Simulation summary

Ca3Fe2O5Br2 (I4/mmm) by MACE-MPA-0 (machine-learned potential) => conventional cell volume (Z = 2) 395.9 Å³
MgZn2O3 (P-3m1) by SevenNet-l3i5 (machine-learned potential) => cell volume (Z = 1) 60.02 Å³
K6Ca(NO3)8 (R3m) by r2SCANh => volume of the unit cell (hexagonal axes, 117 atoms) 1804 Å³
LaScZrIr2 (I-4m2) by r2SCAN => unit cell volume 224.4 Å³, number of formula units Z 2, volume per atom 22.44 Å³
CoNi (Pm-3m) by AM05 => unit cell volume 21.16 Å³, number of formula units Z 1, volume per atom 10.58 Å³
SrRh2Zn (R-3m) by PBEsol => conventional cell volume (hexagonal axes, Z = 3) 260.7 Å³
Ta2Ti3C2N3 (P-6m2) by r2SCAN+D3(BJ) => volume of the conventional unit cell (Z = 1) 104.3 Å³, volume per atom 10.43 Å³
Cs2Ag2ZrSe4 (P1) by PET-MAD-S 1.6+D3(BJ) (machine-learned potential) => cell volume V (18 atoms) 563.8 Å³
1T-TiSe2 by rev-vdW-DF2 => unit-cell volume 64.55 Å³, number of atoms in the cell 3, volume per atom 21.52 Å³
SrGe2Se3 (P-3m1) by HSE06 => cell volume (Z = 1) 150.9 Å³
Hf2ZrTiN4 (C2/m) by PET-MAD-S 1.6 (machine-learned potential) => volume of the unit cell 180.8 Å³, number of formula units Z 2
Fe7Au (P4/mmm) by r2SCAN => unit cell volume (Z = 1) 100.8 Å³
ZrCrW (P-4m2) by PET-OMat-S (machine-learned potential) => unit cell volume (12 atoms) 204.1 Å³
Mn2CoAl (F-43m) by r2SCAN (remark: doubtful: the run may have ended in a false, metastable or unconverged electronic or spin state) => cell volume 206.0 Å³, number of formula units Z 4
SrSi (Cmcm) by RPBE => volume of the unit cell 228.7 Å³, number of atoms in the cell 8
Ir8Co (I4/mmm) by r2SCAN => cell volume (18 atoms) 248.5 Å³, volume per atom 13.81 Å³